Computed values

- monoclinic C<sub>16</sub>H<sub>17</sub>ClO<sub>2</sub>Sn (space group Cc, monoclinic): r2SCAN+rVV10 G 4.9 GPa, modulus of elasticity in tension 12.8 GPa, Poisson's ratio 0.31, density 1.69 g cm⁻³, bulk modulus B 10.8 GPa, universal anisotropy index A^U 0.78
- orthorhombic NbPtRhRu (space group Pmmm, orthorhombic): r2SCAN unscreened Drude plasma energy 5.49 eV, smallest principal value of unscreened ħω_p 5.07 eV, ħω of the lowest plasmon 12.95 eV, percentage of solar radiation absorbed by an opaque slab 35 %, visible light transmittance of a 10 nm film 8 %, bandwidth of hyperbolic dispersion 0.00 eV